First-principles data

tetragonal Fe4PtAl5 (P4/mmm, #123)
functional: DFT-r2SCAN
shear modulus of elasticity: 79.4 GPa
Young's modulus (Y): 196 GPa
Poisson's ratio: 0.23
ρ: 7.24 g/cm3
bulk modulus under hydrostatic loading: 118 GPa
Ranganathan–Ostoja-Starzewski anisotropy index: 1.6

monoclinic ScHf3Pd4 (Pm, #6)
functional: DFT-r2SCAN
C46: 2.6 GPa

Sc2S3 (P-1), P on S's site, site 2i at 0.01 0.71 0.88
functional: DD-RSH-CAM
charge-state transition level (0/+1) referenced to the VBM: 0.88 eV
charge-state transition level (0/+1) under the CBM: 1.76 eV
charge-state transition level (-1/0) referenced to the VBM: 0.98 eV
charge-state transition level (-1/0) under the CBM: 1.66 eV

cubic HfTiMnFe (F-43m, #216)
functional: DFT-r2SCAN
enthalpy of formation: -0.09 eV/atom

HgSn4S8 (R-3m)
functional: r²SCANh
ρ: 4.83 g/cm3
energy above the convex hull of competing phases: 69 meV/atom

monoclinic AlV3O9 (C2/c, #15), Mo replacing vanadium, site 8f at 0.12 0.1 0.18
functional: r²SCAN with HSE06 band edges
ZPL energy for hole capture by the 0 charge state: 3.01 eV
reorganisation energy λ for hole capture by a centre of charge 0: 0.48 eV
average phonon energy ⟨ħω⟩ for hole trapping at a defect of charge 0: 100 meV
peak photon energy emitted if hole capture by the 0 charge state is radiative: 2.53 eV

CaCoRhAs2 (I-4m2)
functional: DFT-r2SCAN
absolute value of eQV_zz/h at the arsenic nucleus: 90.8 MHz
As NQR frequency ν_NQR (highest line): 45.5 MHz

FeSbO2At (P21/m)
functional: r²SCAN+rVV10
electron effective mass along [010]: 2.2 m_0
conduction-band effective mass along the bc-plane normal: 5.7 m_0
electron effective mass along the c axis: 20 m_0

tetragonal Ti2MnCoPt2Al2 (P-4m2, #115)
functional: DFT-r2SCAN
EFG Vzz (Al): -0.37 ×10²¹ V/m²
quadrupole asymmetry parameter for aluminum: 0.66
absolute value of eQV_zz/h at the aluminum nucleus: 1.32 MHz
Al NQR frequency ν_NQR (highest line): 0.371 MHz

monoclinic VWTe4 (Cm, #8)
functional: r²SCAN+rVV10
C11: 50.9 GPa
C12: 23.9 GPa
C13: 28.3 GPa
C22: 128 GPa
C23: 31.1 GPa
C33: 123 GPa

monoclinic Ba3Sn2S7 (P2_1/c, #14)
functional: r²SCAN+rVV10
root-mean-square displacement of sulfur atoms along a at 298 K: 0.130 angstrom
r.m.s. amplitude of vibration of sulfur parallel to the b axis at 298 K: 0.143 angstrom
root-mean-square displacement of sulfur along the c axis at 298 K: 0.125 angstrom

BaAu2GaSn (P4/nmm), 119Sn Mössbauer spectrum
functional: DFT-r2SCAN
Sn isomer shift relative to CaSnO3 or SnO2: 2.01 mm/s
ΔEQ(Sn): -0.49 mm/s
EFG Vzz (Sn): 5.86 ×10²¹ V/m²
quadrupole asymmetry parameter for tin: 0.00